Computed values

| Formula | Space group | Method | Result |
|---|---|---|---|
| O2TeY2 | I4/mmm | GGA-PBEsol | unit-cell volume 186.0 Å³; number of atoms in the cell 10 |
| Pb3SSn3Te5 | Cm | r2SCAN meta-GGA | cell volume 791.4 Å³; number of atoms in the cell 24 |
| CsLaO7P2 | P4/mmm | GGA-PBE | unit cell volume 140.7 Å³; number of atoms in the cell 11; volume per atom 12.79 Å³ |
| CaF4Sr | R-3m | PET-OMAD-S (machine-learned potential) | unit-cell volume (hexagonal axes, 18 atoms) 262.3 Å³ |